Cs2FCl (R-3m) by vdW-DF-cx -> unit cell volume (hexagonal axes, 12 atoms) 394.6 Å³
Au4Ag5 (I4/mmm) by EAM (force field) -> unit cell volume 303.5 Å³, number of atoms in the cell 18
Mg2Al2O5 (P6_3/mmc, No. 194) by GGA-PBEsol -> conventional cell volume (Z = 2) 184.1 Å³
Sb2SSe2 (Cm, No. 8) by r2SCAN+D3(BJ) -> cell volume V (Z = 2) 261.2 Å³
Na2SiSe3 (Cmc2_1, No. 36) by r²SCAN -> volume of the unit cell (24 atoms) 667.0 Å³
pseudobrookite-type magnesium dititanate by r²SCAN -> cell volume V (32 atoms) 363.8 Å³, volume per atom 11.37 Å³
CaLa4Ag5 (P4/mmm) by r²SCAN -> cell volume 273.0 Å³, number of formula units Z 1
Fe3AlInSi3 (P-1, No. 2) by GGA-PBEsol -> unit cell volume (Z = 2) 203.7 Å³
FeCoPd2 (Cmmm, No. 65) by PET-OMat-S (machine-learned potential) -> unit cell volume 108.5 Å³, number of formula units Z 2
K2CuScCl6 (R3, No. 146) by rev-vdW-DF2 -> unit cell volume (hexagonal axes, 30 atoms) 774.9 Å³, volume per atom 25.83 Å³
Rb3PbSc2O4 (P1, No. 1) by r2SCAN+rVV10 -> unit-cell volume (Z = 4) 1029 Å³
La3P2O (Immm, No. 71) by MACE-MPA-0 (machine-learned potential) -> conventional cell volume (12 atoms) 286.6 Å³, volume per atom 23.89 Å³
Nb5Si2S4 (I4/mcm) by r²SCAN -> volume of the conventional unit cell (44 atoms) 961.0 Å³, volume per atom 21.84 Å³
fluorite-type PtSn2 (Fm-3m, No. 225) by DFT-LDA -> unit cell volume 264.7 Å³, number of atoms in the cell 12
MnGeAs2 (I-42d) by r2SCAN+rVV10 -> unit-cell volume (16 atoms) 370.4 Å³
ZrWO5 (P4/n) by r2SCAN+U -> unit-cell volume 195.9 Å³, number of formula units Z 2, volume per atom 13.99 Å³